Simulation summary

In$_3$GaP$_2$As$_2$ (P3m1, #156) by mBEEF -> conventional cell volume 207.0 Å³, number of formula units Z 1, volume per atom 25.87 Å³
BaVMnP$_2$ (I$\bar{4}$m2, #119) by r²SCAN (remark: doubtful) -> unit-cell volume 208.5 Å³, number of atoms in the cell 10, volume per atom 20.85 Å³
HfTiO$_4$ (Pmc2$_1$, #26) by PBEsol -> volume of the conventional unit cell 219.4 Å³, number of atoms in the cell 12, volume per atom 18.28 Å³
Tl$_3$CdNp$_2$O$_9$ (P$\bar{3}$m1, #164) by r²SCAN -> cell volume (Z = 1) 236.5 Å³
Pt13Zn3 (Amm2) by r²SCAN -> conventional cell volume (Z = 2) 478.4 Å³, volume per atom 14.95 Å³
Ba$_2$Cl$_3$Br (P$\bar{3}$m1, #164) by PBEsol -> cell volume V 170.5 Å³, number of formula units Z 1
Na3LiTh2Se6 (C2/m) by r2SCAN+rVV10 -> unit cell volume (24 atoms) 629.3 Å³
HgIn2As2Br2 (C2) by PBE -> unit cell volume (Z = 2) 493.7 Å³
MgCd$_3$S$_3$Se (Pmmm, #47) by r²SCAN -> volume of the conventional unit cell 163.4 Å³, number of atoms in the cell 8
NaCuHgSnSSe$_3$ (P1, #1) by PBEsol -> unit cell volume 207.9 Å³, number of formula units Z 1
Zr$_{13}$Rh$_2$ (P$\bar{1}$, #2) by r²SCAN -> cell volume V 326.2 Å³, number of atoms in the cell 15
Sr$_2$PdPt$_3$Si$_4$ (P$\bar{4}$m2, #115) by r²SCAN -> volume of the conventional unit cell (10 atoms) 183.4 Å³
Rb$_2$GeBr$_3$Cl$_2$I (Cm, #8) by PET-OMat-S (machine-learned potential) -> volume of the unit cell 647.7 Å³, number of atoms in the cell 18
cubic Cs2InAsI6 (No. 225) by r2SCAN+rVV10 -> volume of the unit cell 1703 Å³, number of formula units Z 4, volume per atom 42.57 Å³
LiNbO3 (R-3c) by LDA -> unit cell volume (hexagonal axes, 30 atoms) 268.6 Å³
TiAsPO6F2 (P3m1) by r2SCAN+D3(BJ) -> volume of the conventional unit cell (Z = 1) 145.4 Å³
SnGeBi$_4$Se$_8$ (Cm, #8) by PET-OMAD-S+D3(BJ) (machine-learned potential) -> cell volume V 722.0 Å³, number of formula units Z 2
CdHgSe$_2$ (P$\bar{4}$m2, #115) by Stillinger-Weber (force field) -> unit cell volume 111.7 Å³, number of formula units Z 1
2H-CuAlO$_2$ (P6$_3$/mmc, #194) by r²SCAN -> volume of the conventional unit cell 79.17 Å³, number of atoms in the cell 8
Hf$_3$MoN$_4$ (Pm$\bar{3}$m, #221) by r²SCAN -> unit cell volume (8 atoms) 90.64 Å³
Cd$_2$Zn$_3$S$_5$ (R3m, #160) by PET-OMAD-S (machine-learned potential) -> cell volume V (hexagonal axes, 30 atoms) 640.3 Å³
ScLiO$_2$ (R$\bar{3}$m, #166) by r²SCAN -> unit cell volume (hexagonal axes, 12 atoms) 150.9 Å³, volume per atom 12.57 Å³
HgCd2Te3 (P3m1) by LAK -> unit cell volume 225.8 Å³, number of atoms in the cell 6
SrTa$_2$V$_2$O$_{11}$ (Cm, #8) by r²SCAN -> volume of the conventional unit cell 474.9 Å³, number of atoms in the cell 32